DFT results

Q: What does PBEsol give for SrCuSF (P4/nmm)?
A: The unit cell volume is 129.9 Å³ and the number of atoms in the cell is 8.

Task: estimate the PET-OMAD-S+D3(BJ) (machine-learned potential) result for wurtzite InAs (P63mc).
Answer: cell volume (4 atoms) 109.5 Å³

Q: What does r2SCAN give for YbOsO3 (Cmcm)?
A: The unit cell volume (20 atoms) is 225.2 Å³.

Q: What does r2SCAN give for Cr2MnCo (Pmmm)?
A: The unit-cell volume is 49.44 Å³, the number of formula units Z is 1 and the volume per atom is 12.36 Å³.

Q: What does PBEsol give for Sc2InN (P6_3/mmc)?
A: The unit cell volume (Z = 2) is 133.8 Å³.

Q: What does PBE+D3(BJ) give for WMo3S8 (Cm)?
A: The unit cell volume is 413.2 Å³, the number of formula units Z is 2 and the volume per atom is 17.22 Å³.

Q: What does PBEsol give for KRbGa2F6 (P1)?
A: The cell volume (10 atoms) is 182.5 Å³.

Q: What does PET-OMat-S (machine-learned potential) give for MgCd2Hg3Se6 (P3m1)?
A: The conventional cell volume (Z = 1) is 358.0 Å³ and the volume per atom is 29.83 Å³.

Task: estimate the r2SCAN result for Ba5GeSi2 (I4/mcm).
Answer: unit cell volume (Z = 4) 1207 Å³

Task: estimate the MACE-MPA-0 (machine-learned potential) result for LuCuIn (P-62m).
Answer: unit-cell volume (Z = 3) 182.8 Å³ and volume per atom 20.32 Å³

Task: estimate the PBEsol result for Zn2Cd3STe4 (P1).
Answer: cell volume V 295.6 Å³ and number of formula units Z 1

Q: What does PBEsol give for VIrSi (P-62m)?
A: The cell volume (9 atoms) is 122.8 Å³ and the volume per atom is 13.64 Å³.

Q: What does r2SCAN give for Hf2TaW6 (C2/m)?
A: The unit cell volume is 306.5 Å³ and the number of formula units Z is 2.

Task: estimate the PBEsol result for TiVCSi (Pmm2).
Answer: unit cell volume 98.93 Å³ and number of atoms in the cell 8

Q: What does PBE give for CdZnPbO4 (Pmma)?
A: The volume of the unit cell is 197.8 Å³, the number of atoms in the cell is 14 and the volume per atom is 14.13 Å³.

Q: What does PBEsol give for Hg2SSe (P-4m2)?
A: The unit cell volume is 108.2 Å³ and the number of formula units Z is 1.

Q: What does r2SCAN+U give for V7Sb3O24 (P1)?
A: The unit-cell volume (34 atoms) is 533.8 Å³.

Task: estimate the HSE06 result for HfPdAgCd (F-43m).
Answer: cell volume 290.2 Å³, number of formula units Z 4 and volume per atom 18.14 Å³

Task: estimate the r2SCAN+rVV10 result for KOH (Cmc2_1).
Answer: conventional cell volume (12 atoms) 158.8 Å³

Q: What does PBEsol give for GdAl2GaO6 (Cm)?
A: The volume of the unit cell (20 atoms) is 231.7 Å³ and the volume per atom is 11.58 Å³.

Task: estimate the r2SCAN result for ScAlSi (Cmcm).
Answer: cell volume V (Z = 4) 206.2 Å³

Task: estimate the MACE-MPA-0 (machine-learned potential) result for NdGeSi (Cmcm).
Answer: unit-cell volume 275.9 Å³ and number of atoms in the cell 12

Task: estimate the r2SCAN result for Ag2Zn2SiO5 (P-1).
Answer: cell volume (80 atoms) 1100 Å³

Task: estimate the revPBE result for Lu2Fe3Si5 (Ibam).
Answer: cell volume V 583.7 Å³ and number of formula units Z 4